r2SCAN+rVV10 run on monoclinic Ta3TeBr7 (#8) finished: hole density-of-states effective mass = 13 m_e, Nv at 300 K = 1.1e+21 cm⁻³, splitting of the top two valence bands = 0.02 eV